Calculated properties

formula  symmetry  functional  result
Na<sub>3</sub>HO  #11  r²SCAN shifted to the HSE06 gap  lowest photon energy with direct absorption coefficient α<sub>dir</sub> ≥ 1 μm⁻¹ 3.58 eV; theoretical absorption onset relative to the band gap 0.05 eV; lowest photon energy with direct absorption coefficient α<sub>dir</sub> ≥ 10 μm⁻¹ 4.26 eV; α at 589 nm (direct transitions only) 0.00 per μm; maximum theoretical PV efficiency for a 0.5-micrometer-thick absorber (direct absorption only) 0.9 %
Mg<sub>2</sub>Ga<sub>2</sub>Sn  #127  r²SCAN  electric field gradient V<sub>zz</sub> at Mg 1.22 ×10²¹ V/m²; Mg quadrupolar asymmetry parameter η<sub>Q</sub> 0.08; abs(C<sub>Q</sub>) for Mg 5.88 MHz; highest ν<sub>NQR</sub>(Mg) 1.76 MHz; electric field gradient V<sub>zz</sub> at Ga -3.53 ×10²¹ V/m²; Ga quadrupolar asymmetry parameter η<sub>Q</sub> 0.15